1. HfTa5Nb6 in Immm: r2SCAN meta-GGA N(EF) with SOC 1.37 per eV per atom, cohesive energy Ec including the spin-orbit interaction 6.78 eV per atom
2. La2RuIrIn4 in Amm2: r2SCAN meta-GGA N(EF) with SOC 0.38 per eV per atom
3. Ca7Pt2Ag2 in Imm2: r2SCAN meta-GGA N(EF) with SOC 0.50 per eV per atom
4. Ba2Zn2Ga2Cr7Sn2O22 in P-3m1: r2SCAN+U N(EF) with SOC 0.23 per eV per atom
5. TiTa3Ru4 in Pmmm: r2SCAN meta-GGA N(EF) with SOC 0.87 per eV per atom, cohesive energy Ec including the spin-orbit interaction 6.92 eV per atom
6. CeAuGe in P63/mmc: r2SCAN meta-GGA N(EF) with SOC 0.19 per eV per atom
7. Nb3W4Cr in P4/mmm: r2SCAN meta-GGA N(EF) with SOC 0.46 per eV per atom, cohesive energy Ec including the spin-orbit interaction 6.56 eV per atom
8. pyrochlore Yb2Ru2O7: r2SCAN meta-GGA N(EF) with SOC 0.80 per eV per atom
9. HgSn2Bi2 in P4/mbm: r2SCAN+rVV10 N(EF) with SOC 0.40 per eV per atom
10. Au4Zn2Ga in Cmcm: r2SCAN meta-GGA N(EF) with SOC 0.28 per eV per atom
11. Ba4Pt2Au5 in P2/m: r2SCAN meta-GGA N(EF) with SOC 0.27 per eV per atom
12. Ag4Au2Ga in Cmmm: r2SCAN meta-GGA N(EF) with SOC 0.27 per eV per atom
13. Pd2TeO6 in P42/mnm: r2SCAN meta-GGA N(EF) with SOC 0.15 per eV per atom
14. PtAgZn2 in P4/mmm: r2SCAN meta-GGA N(EF) with SOC 0.21 per eV per atom
15. Ca6AuIn3 in P21/m: r2SCAN meta-GGA N(EF) with SOC 0.37 per eV per atom
16. Na3Tl2TaSe6 in C2/m: r2SCAN+rVV10 N(EF) with SOC 0.13 per eV per atom
17. ThSc4Mg3 in P4/mmm: r2SCAN meta-GGA N(EF) with SOC 1.02 per eV per atom